With DFT-r2SCAN, we obtain for tetragonal RbCuF₄ [P4/mmm] a unit-cell volume of 89.10 Å³, a number of atoms in the cell of 6 and a volume per atom of 14.85 Å³.